r2SCAN+SOC predicts that ordered In0.25Ga0.75P0.5Sb0.5 (space group R3m) has a unit cell volume (hexagonal axes) of 619.9 Å³, a number of atoms in the cell of 24 and a volume per atom of 25.83 Å³. MACE-MPA-0 (machine-learned potential) predicts that U2Pt2In (space group P4/mbm) (remark: not the ground state) has a unit cell volume of 221.1 Å³ and a number of formula units Z of 2. DFT (PBEsol) gives Si3GeCSn (space group P1) a unit cell volume of 223.5 Å³ and a number of atoms in the cell of 12. DFT (PBEsol) gives Zr4CoAg (space group P4/mmm) a unit cell volume (6 atoms) of 114.5 Å³.